DFT results

WC gives tetragonal VPdPt2 (No. 123) (remark: doubtful: it includes the strain energy of another functional's geometry) an energy of mixing from VPt3 and VPd3 in the Pm-3m structure of -17.28 meV/atom.